First-principles data

| Crystal | Space group | Case | Method | Remark | Result | measured |
|---|---|---|---|---|---|---|
| TiCoSb (110) with a hexagonal YSi2 (10-10) overlayer | - | - | r²SCAN+rVV10 | - | shortest interatomic distance across the interface 2.21 Å; interface dipole barrier 0.47 eV | - |
| KCd4Sb3 | P4/mmm, #123 | - | PBEsol | - | C44 1.52 GPa; Poisson's ratio from the Hill-averaged bulk and shear moduli 0.409; longitudinal sound velocity v_l (polycrystalline) 2.315 km/s; transverse elastic wave velocity in the polycrystal 0.910 km/s; Θ_D (elastic) 99.13 K | - |
| Ta3Mo2CN4 | P3m1 | - | r2SCAN | - | V/N 10.6 Å³/atom | - |
| MgPtSi2 | P21/m | - | r2SCAN | - | compression modulus 119 GPa | - |
| Rh4Pt4Sb | I4/mmm, #139 | - | r2SCAN | - | average interband dielectric loss factor ε″ over the 800–2500 nm band 59 | - |
| AuCu3-type PuAl3 | - | - | HISS | not the ground state | magnetization M 1.23 Bohr magnetons per atom | - |
| SrCaAgAs | F-43m, #216 | - | PBEsol | - | V/N 25.1 Å³/atom | - |
| NiPd6Ga2 | Fmmm, #69 | double counting: fixed, kelvin: 600 | r²SCAN+DMFT at 600 K with a fixed double counting, paramagnetic | - | DMFT bandgap E_g in the PM phase 0.0 eV | - |
| Zr3VO | Cmcm, #63 | FM state | r2SCAN | - | a-axis lattice constant 3.302 Å; lattice parameter b 11.74 Å; unit-cell parameter c 8.920 Å; calculated density 6.542 g/cm^3; mean NN distance 2.415 Å | - |
| zinc-blende BeO | - | - | r²SCAN, from the elastic constants | - | polycrystalline longitudinal sound velocity 12.03 km/s; shear-wave speed in the polycrystal 7.35 km/s; θ_D from the elastic constants C_ij 1254 K | BeO (P63mc): transverse speed of sound = 7.03 km/s (ceramic, sample density 2.84 g/cm3, not fully dense), Debye temperature = 1173 K (approximate); BeO (wurtzite, P63mc): longitudinal speed of sound = 12.157 km/s (298 K, Hill average of single-crystal elastic constants, ultrasonic pulse) |
| MgTi5Ir6 | Immm | - | r2SCAN | - | imaginary part of the dielectric constant due to interband transitions at 0.5 eV 25; imaginary part of the dielectric constant due to interband transitions at 0.75 eV 16; imaginary part of the dielectric constant due to interband transitions at 1 eV 19; imaginary part of the dielectric constant due to interband transitions at 1.25 eV 21; imaginary part of the dielectric constant due to interband transitions at 1.5 eV 23; imaginary part of the dielectric constant due to interband transitions at 2 eV 31 | - |
| BaSrLaRuO6 | R3, #146 | +1.5% strain applied along the [11-20] axis | rev-vdW-DF2 | not the ground state | magnetization M 0.30 Bohr magnetons per atom | - |